Calculated properties

At the r2SCAN meta-GGA level, Sc2AuZn (P4/mmm) shows a field gradient Vzz (Sc) of 0.14 ×10²¹ V/m², a field gradient's asymmetry (Sc) of 0.00, a quadrupole coupling size (Sc) of 0.748 MHz, a highest NQR line (Sc) of 0.160 MHz, a field gradient Vzz (Zn) of 2.53 ×10²¹ V/m² and a field gradient's asymmetry (Zn) of 0.00.